Simulation summary

At the GFN1-xTB (tight binding) level, Ag2TeI4 (space group I4/m) (+1.6% biaxial strain in the (100) plane) shows an E_strained − E_unstrained of 1.739 meV per atom and an average in-plane stress (tensile positive) of 0.475 GPa.